Co3S4 (No. 164) by r²SCAN → volume of the unit cell 119.8 Å³, number of atoms in the cell 7
MnZn6O8 (No. 225) by LDA → cell volume V 586.2 Å³, number of atoms in the cell 60
zinc-blende InP by GFN1-xTB (tight binding) → cell volume V 213.3 Å³, number of formula units Z 4
HgBeS2 (No. 160) by GGA-PBE → unit cell volume (hexagonal axes, 12 atoms) 241.0 Å³
NaMnO2 (Cmmm) by r²SCAN → unit cell volume 337.3 Å³, number of atoms in the cell 32
Cd3HgSe2S2 (Amm2) by GGA-PBEsol → unit-cell volume (16 atoms) 426.6 Å³, volume per atom 26.66 Å³
AgCu5Pt2 (No. 139) by GGA-PBEsol → cell volume V 207.9 Å³, number of formula units Z 2
TaS (No. 187) by LDA → volume of the conventional unit cell (Z = 1) 29.45 Å³
BiCl3 (P63/m) by r²SCAN+rVV10 → volume of the unit cell 200.8 Å³, number of formula units Z 2
NbTaAg2O6 (No. 123) by HSE06 → unit-cell volume 123.6 Å³, number of formula units Z 1
ZnPd2Y7 (No. 127) by r²SCAN → cell volume V (20 atoms) 538.2 Å³
ZnCu6Ni (No. 123) by r²SCAN → unit cell volume (8 atoms) 92.34 Å³, volume per atom 11.54 Å³
MgCd4S5 (R3m) by PET-OMAD-S (machine-learned potential) → volume of the conventional unit cell (hexagonal axes) 729.0 Å³, number of atoms in the cell 30
ThSeS (P21/m) by r²SCAN → cell volume 201.8 Å³, number of formula units Z 2
RhIr3Co2Ta2 (No. 69) by HSE12 → cell volume 436.3 Å³, number of formula units Z 4
Ge3Si2C (No. 156) by GFN1-xTB (tight binding) → unit cell volume (12 atoms) 237.1 Å³
IrAuSe2 (No. 166) by LC-ωPBE → conventional cell volume (hexagonal axes, Z = 3) 254.3 Å³
ordered Si0.5Ge0.5 (No. 187) by GGA-PBEsol → unit cell volume 85.71 Å³, number of atoms in the cell 4
AlCuNiTi (No. 216) by SCAN+rVV10 → volume of the unit cell 202.8 Å³, number of atoms in the cell 16
ordered Co4Sn0.5Ge0.5 (No. 12) by MACE-MPA-0 (machine-learned potential) → cell volume V (20 atoms) 270.6 Å³
Pt2CoSi6 (No. 164) by GGA-PBE → unit cell volume 136.0 Å³, number of atoms in the cell 9
SrPb2PF11 (No. 1) by r²SCAN+rVV10 → unit cell volume 215.2 Å³, number of atoms in the cell 15, volume per atom 14.35 Å³
hexagonal diamond Si (No. 194) by GGA-PBEsol → unit cell volume 80.20 Å³, number of atoms in the cell 4
hexagonal close-packed Al by LDA → cell volume V 31.53 Å³, number of atoms in the cell 2
AlNi2Ca (No. 51) by r²SCAN+rVV10 → volume of the unit cell 132.3 Å³, number of formula units Z 2
HfSrO3 (No. 62) by r²SCAN → unit cell volume 273.0 Å³, number of atoms in the cell 20
alpha-GeTe by PET-MAD-S 1.6 (machine-learned potential) → unit cell volume (hexagonal axes, Z = 3) 167.1 Å³
SrLiNaSe2 (No. 156) by AM05 → cell volume 128.3 Å³, number of formula units Z 1
FePt6Au (P4/mmm) by MACE-MPA-0 (machine-learned potential) → volume of the conventional unit cell 124.2 Å³, number of atoms in the cell 8, volume per atom 15.52 Å³
Ag2Li2SrP2 (R-3m) by r²SCAN → volume of the unit cell (hexagonal axes) 390.6 Å³, number of formula units Z 3, volume per atom 18.60 Å³
Sn2Li2BrCl5 (No. 1) by GGA-PBEsol → unit cell volume 246.6 Å³, number of formula units Z 1, volume per atom 24.66 Å³
Bi2O2Se (No. 139) by PET-OMAD-S (machine-learned potential) → unit cell volume 181.9 Å³, number of atoms in the cell 10